Computed values

With r²SCAN, we obtain for CsTlRuBr6 (space group I-4m2, no. 119) (remark: another spin order may be lower) a net magnetic moment of 2.00 μB/formula unit. With r2SCAN+U, we obtain for Fe(OH)2F (space group Cc) a net magnetic moment of 0.00 μB/formula unit. Calculations on Ag2SnTe3 (space group C2/m, no. 12) with r2SCAN+rVV10 yield a net magnetic moment of 0.00 μB/formula unit. Calculations on La8Ga2Ti2O19 (space group Pm, no. 6) with HSE06 yield a net magnetic moment of 0.00 μB/formula unit.